With BLYP, we obtain for TiAuZn2 [P4/mmm] a unit cell volume (4 atoms) of 66.02 Å³ and a volume per atom of 16.50 Å³.
With GGA-PBEsol, we obtain for TaW [#65] a unit cell volume of 66.07 Å³, a number of formula units Z of 2 and a volume per atom of 16.52 Å³.
With SevenNet-l3i5 (machine-learned potential), we obtain for BeSiAs2 [R3m] a volume of the conventional unit cell (hexagonal axes, 12 atoms) of 233.8 Å³ and a volume per atom of 19.48 Å³.
Calculations on CaIrO3-type MgGeO$_3$ with r²SCAN yield a unit-cell volume (20 atoms) of 181.8 Å³ and a volume per atom of 9.092 Å³.
With SevenNet-l3i5 (machine-learned potential), we obtain for VCrIr3Mn3 [P-6m2] a unit-cell volume of 103.7 Å³ and a number of atoms in the cell of 8.
With MACE-MPA-0 (machine-learned potential), we obtain for HfSeBr$_2$ [#160] a unit cell volume (hexagonal axes) of 379.2 Å³ and a number of atoms in the cell of 12.
Calculations on CaMo$_2$O$_4$ [#119] with r²SCAN yield a unit cell volume of 326.5 Å³, a number of atoms in the cell of 28 and a volume per atom of 11.66 Å³.
Calculations on Pt$_2$CuAl$_5$ [#6] with MACE-MPA-0 (machine-learned potential) (remark: doubtful: it relaxed to a cell whose proportions differ from the given one's by over 8%) yield a volume of the conventional unit cell of 118.3 Å³, a number of atoms in the cell of 8 and a volume per atom of 14.79 Å³.